DFT results

1. FeCo2Pt5 (Imma): SOGGA (remark: doubtful: it includes the strain energy of another functional's geometry) energy relative to the Cmmm ordering -16.46 meV per atom